DFT results

## Sr2MnCmO6 (space group P2_1/c, monoclinic)
r2SCAN+U results
states at the Fermi level: 0.31 per eV per atom

## Sc-Co-Al compound ScCoAl3 (space group Pnma, orthorhombic)
r2SCAN results
states at the Fermi level: 0.42 per eV per atom

## Sc6CuAg5 (space group Immm)
r2SCAN results
states at the Fermi level: 0.68 per eV per atom

## Sm-Co-Ga compound Sm2Co3Ga9 (space group Cmcm, orthorhombic)
r2SCAN results
states at the Fermi level: 0.38 per eV per atom

## La-Rh-Ga compound LaRh6Ga12 (space group R-3m, rhombohedral)
r2SCAN results
states at the Fermi level: 0.26 per eV per atom

## praseodymium manganese boride PrMnB4 (space group Pbam, orthorhombic)
r2SCAN results
states at the Fermi level: 0.25 per eV per atom

## MgPd14Ag (space group Amm2)
r2SCAN results
states at the Fermi level: 1.05 per eV per atom

## Rh-Hf-Ga compound Rh2HfGa (space group P4/mmm, tetragonal)
r2SCAN results
states at the Fermi level: 0.36 per eV per atom

## La-Ag-In compound La6AgIn5 (space group Cmmm, orthorhombic)
r2SCAN results
states at the Fermi level: 0.82 per eV per atom

## nickel gold selenide NiAuSe2 (space group P6_3/mmc, hexagonal)
r2SCAN results
states at the Fermi level: 0.30 per eV per atom

## Mg-Ir-In compound Mg6IrIn2 (space group P-62m, hexagonal)
r2SCAN results
states at the Fermi level: 0.30 per eV per atom

## Ca2NiPt2 (space group Immm)
r2SCAN results
states at the Fermi level: 0.40 per eV per atom